Simulation summary

Calculations on Fe$_6$PdPt (No. 65) with r2SCAN meta-GGA yield a magnitude of the spin contribution to the palladium magnetic moment in the presence of SOC of 0.43 μB, a magnitude of the spin contribution to the platinum magnetic moment in the presence of SOC of 0.50 μB and a total spin moment (SOC included) of 18.38 μB per formula unit.

Calculations on Ag$_2$F$_8$SrTl (No. 10) with r2SCAN meta-GGA yield a magnitude of the spin contribution to the silver magnetic moment in the presence of SOC of 0.31 μB and a total spin moment (SOC included) of 0.97 μB per formula unit.

Calculations on Ag$_3$CrF$_6$I$_2$ (No. 12) with r²SCAN+U yield a magnitude of the spin contribution to the chromium magnetic moment in the presence of SOC of 2.16 μB.

Calculations on PaRbSe$_2$ (No. 166) with r²SCAN+rVV10 yield a magnitude of the spin contribution to the protactinium magnetic moment in the presence of SOC of 1.26 μB.

With r2SCAN meta-GGA, we obtain for La2MnPt4Sb3 (P-4m2) a magnitude of the spin contribution to the manganese magnetic moment in the presence of SOC of 4.09 μB.

With r2SCAN meta-GGA, we obtain for CoPtRh (No. 12) a magnitude of the spin contribution to the cobalt magnetic moment in the presence of SOC of 2.28 μB, a magnitude of the spin contribution to the rhodium magnetic moment in the presence of SOC of 0.86 μB, a magnitude of the spin contribution to the platinum magnetic moment in the presence of SOC of 0.36 μB and a total spin moment (SOC included) of 3.36 μB per formula unit.

With r2SCAN meta-GGA, we obtain for Hf3TiN4 (Pm-3m) a magnitude of the spin contribution to the titanium magnetic moment in the presence of SOC of 0.40 μB.

With r2SCAN meta-GGA, we obtain for FeGeIrMn (No. 31) a magnitude of the spin contribution to the manganese magnetic moment in the presence of SOC of 3.46 μB, a magnitude of the spin contribution to the iron magnetic moment in the presence of SOC of 2.36 μB and a magnitude of the spin contribution to the iridium magnetic moment in the presence of SOC of 0.16 μB.

Calculations on AmNaP$_2$S$_6$ (No. 2) with r2SCAN meta-GGA yield a magnitude of the spin contribution to the americium magnetic moment in the presence of SOC of 5.68 μB and a total spin moment (SOC included) of 5.84 μB per formula unit.

Calculations on I$_6$Rb$_2$SnV (No. 225) with r²SCAN+U+rVV10 yield a magnitude of the spin contribution to the vanadium magnetic moment in the presence of SOC of 2.71 μB.

With r2SCAN meta-GGA, we obtain for CuNa$_4$O$_6$Po (No. 15) a magnitude of the spin contribution to the copper magnetic moment in the presence of SOC of 0.63 μB.

Calculations on In$_2$O$_8$PbPu (No. 65) with r2SCAN meta-GGA yield a magnitude of the spin contribution to the plutonium magnetic moment in the presence of SOC of 1.94 μB.

Calculations on Ce$_3$Cl$_4$O$_4$Pu (No. 99) with r²SCAN+U yield a magnitude of the spin contribution to the cerium magnetic moment in the presence of SOC of 0.93 μB, a magnitude of the spin contribution to the plutonium magnetic moment in the presence of SOC of 4.23 μB and a total spin moment (SOC included) of 7.82 μB per formula unit.

Calculations on Eu2AmTaO6 (P21/c) with r2SCAN meta-GGA yield a magnitude of the spin contribution to the europium magnetic moment in the presence of SOC of 6.54 μB, a magnitude of the spin contribution to the americium magnetic moment in the presence of SOC of 5.43 μB and a total spin moment (SOC included) of 19.78 μB per formula unit.

Calculations on FeO$_{24}$Sb$_3$V$_6$ (No. 146) with r²SCAN+U yield a magnitude of the spin contribution to the iron magnetic moment in the presence of SOC of 4.01 μB and a total spin moment (SOC included) of 5.00 μB per formula unit.

Calculations on V2Te3 (R-3c) with r2SCAN meta-GGA yield a magnitude of the spin contribution to the vanadium magnetic moment in the presence of SOC of 2.17 μB, a magnitude of the spin contribution to the tellurium magnetic moment in the presence of SOC of 0.19 μB and a total spin moment (SOC included) of 4.11 μB per formula unit.